DFT results

Crystal & Symmetry & Method & Heat of formation [eV atom⁻¹] \\
\hline
SnMoTi & Cmcm & r²SCAN & -0.15 \\